Calculated properties

| formula | symmetry | system | theory | remark | theoretical HOMO-LUMO energy gap ΔEHL [eV] |
|---|---|---|---|---|---|
| tetragonal zirconium silicon sulfide | P4/nmm, No. 129 | - | TPSS | - | 0.000 |
| rhombohedral Ge7Si | R3m, No. 160 | H_i^{×}, supercell of 32 atoms | LDA | - | 0.000 |
| CuInSTe | I212121 | Sn substituting for In, 25% Sn | PBE | - | 0.000 |
| hexagonal MoSSe | P-6m2, No. 187 | Mo_Se^{×}, supercell of 24 atoms | PBEsol0 | doubtful: the step to a band edge, which was taken from another method's bands, may not hold here | 0.000 |